crystal & symmetry & method & result \\
\hline
B3LaO10Yb4 & No. 8 & DFT-r2SCAN & r2SCAN gap without the coupling 0.07 eV \\
CoIrSc2 & No. 123 & DFT-r2SCAN & absorption of a small sphere in water (400 to 700 nm) 14 μm²/μm³; absorption of a small sphere in water (700 to 1350 nm) 6.3 μm²/μm³ \\
ScCoPtGa & F-43m & r²SCAN + spin-orbit coupling & orbital moments (spins along c, Pt) 0.025 μB; orbital moments (spins along a, Pt) 0.004 μB \\
Tl3U2VSe6 & C2/m & r²SCAN+rVV10 & field gradient Vzz (V) -1.41 ×10²¹ V/m²; field gradient's asymmetry (V) 0.68; quadrupole coupling size (V) 1.78 MHz; highest NQR line (V) 0.363 MHz \\